DFT results

Crystal	Symmetry	Functional	OH adsorption energy (HSE06+D4) [eV]
(010) La2MgTiO6 surface	P2_1/c, monoclinic	the study of adsorption in HSE06+D4 (starting from r2SCAN's structures)	1.05